DFT results

DFT-r2SCAN gives Ag1 S1 Se2 Sr1 Y1 in No. 63 a stiffness coefficient c44 of 17.0 GPa, a stiffness coefficient c55 of 28.3 GPa and a stiffness coefficient c66 of 35.2 GPa. DFT-r2SCAN predicts that Al1 As3 Ga2 (112̄0) in No. 156 has a surface ionization potential of 5.3 eV. DFT-r2SCAN predicts that CeIr3B in Pm-3m has a crystallographic density D_x of 15.79 g/cm³, a formation energy with respect to competing phases of 136 meV/atom and a cohesive energy of 6.90 eV atom⁻¹. PET-MAD-S 1.6 (machine-learned potential) predicts that Hg2 Li2 P1 Sb1 in No. 160 (uniaxial strain ∥ [11̄00]: -0.5%) has an atomic volume of 22 Å^3/atom. r2SCAN+rVV10 predicts that C7H3O2N2Cl in P-1 has a Bader volume averaged over C sites of 9.9 Å3, a Bader volume averaged over H sites of 5.6 Å3, a Bader volume averaged over O sites of 15.8 Å3, a Bader volume averaged over N sites of 15.1 Å3 and a Bader volume averaged over Cl sites of 28.9 Å3. DFT-r2SCAN predicts that Au1 Ge1 Zn1 in No. 216 has a plasma energy ħω_p of 7.21 eV, an rms electron group velocity at E_F of 11.7 ×10⁵ m/s and a resistivity–mean free path product (ρλ) of 11.4 ×10⁻¹⁶ Ω m². DFT-r2SCAN predicts that Sc5HfNi6 in Immm has a ρλ product along the least favorable axis of 9.93 ×10⁻¹⁶ Ω m². DFT-HSE06 predicts that B3 Ca4 O10 Sm1 in No. 8 (remark: 4f levels left out) has a calculated energy band gap of 6.2 eV. r2SCAN+rVV10 predicts that Y6AlTe3Se2 in C2/m has a reflectance (λ = 450 nm) of 27 %, a reflectance (λ = 550 nm) of 32 %, a reflectance (λ = 633 nm) of 36 % and a reflectance (λ = 650 nm) of 37 %. DFT-PBEsol gives tetrataenite (NiFe) (uniaxial strain ∥ [110]: +1.5%) an average transverse strain of -0.544 %. r2SCAN + SOC gives electron transport in Pt1 S5 Ta1 in No. 63 (remark: The undoped crystal's own electrons and holes change the coefficient by 10 μV/K or more up to 10²⁰ per cm³ at 300 K, up to 10²⁰ at 600 K and up to 10²¹ at 900 K, and the second set's often at heavier doping and lower temperature too. Those values, of which some even have their sign reversed, hang on the overlap, and on giving electrons and holes the same relaxation time. r2SCAN can close a real gap. HSE06 gives these bands no gap) a thermopower at room temperature for a doping level of 1e+18 cm⁻³ of 4 μV K⁻¹, a thermopower at room temperature for a doping level of 1e+19 cm⁻³ of 4 μV K⁻¹ and a thermopower at room temperature for a doping level of 1e+21 cm⁻³ of -5 μV K⁻¹. DFT-HSE06 gives TbFeO3 in R3c (remark: 4f levels left out) a calculated smallest direct gap of 3.99 eV and a calculated band gap with SOC of 3.94 eV.